| compound | space group | observed | functional | result |
|---|---|---|---|---|
| calcite-type InBO3 | R-3c | - | HSE06 | computed least direct gap 5.19 eV |
| C2 Cs1 K1 N2 S2 | P1, #1 | - | r2SCAN | computed least direct gap 4.35 eV |
| Au1 Cl3 Rb1 | C2/m, #12 | - | HSE06 | computed least direct gap 2.04 eV; computed band gap with spin-orbit coupling 1.88 eV |
| YCuOSe | P4/nmm | optical gap 2.58 eV (polycrystal, bulk) | r²SCAN+rVV10 | computed least direct gap 1.80 eV |